Computed values

1. cubic silicon hexaboride: HSE06 (remark: from a calculation that gave no moduli) elastic constant C11 437 GPa, elastic constant C12 21.0 GPa, elastic constant C13 21.0 GPa, elastic constant C33 437 GPa, elastic constant C44 -11.3 GPa, elastic constant C66 -11.3 GPa
2. PbBi2SnO6 (space group R3): r²SCAN (remark: doubtful: the cell is unstable against strain in DFT) elastic constant C11 121.9 GPa, elastic constant C12 129.7 GPa, elastic constant C13 41.36 GPa, elastic constant C33 59.81 GPa, elastic constant C44 11.12 GPa
3. MnPt3Ga2 (space group P-3m1): SevenNet-0 (machine-learned potential) (remark: not the ground state) elastic constant C11 193.7 GPa, elastic constant C12 202.3 GPa, elastic constant C13 140.9 GPa, elastic constant C33 179.5 GPa, elastic constant C44 0.05 GPa
4. Re<sub>3</sub>B (space group No. 63): PBE+D3 (remark: from a calculation that gave no moduli) elastic constant C11 618 GPa, elastic constant C12 275 GPa, elastic constant C13 270 GPa, elastic constant C33 585 GPa, elastic constant C44 -41.6 GPa, elastic constant C66 246 GPa
5. FeOCl (iron(III) oxychloride) (space group No. 59): RPBE (remark: it relaxed far from the starting structure; from a calculation that gave no moduli) elastic constant C11 96.1 GPa, elastic constant C12 41.5 GPa, elastic constant C13 1.1 GPa, elastic constant C33 3.2 GPa, elastic constant C44 -0.1 GPa, elastic constant C66 38.6 GPa
6. Cu<sub>5</sub>WSi<sub>4</sub> (space group No. 123): PET-OMat-S (machine-learned potential) (remark: doubtful: the cell is unstable against strain in DFT) elastic constant C11 100.7 GPa, elastic constant C12 185.1 GPa, elastic constant C13 106.6 GPa, elastic constant C33 236.6 GPa, elastic constant C44 22.11 GPa
7. NaBrF<sub>2</sub> (space group No. 194): BEEF-vdW (remark: doubtful: the cell is unstable against strain in DFT) elastic constant C11 35.12 GPa, elastic constant C12 11.51 GPa, elastic constant C13 19.39 GPa, elastic constant C33 75.03 GPa, elastic constant C44 -3.53 GPa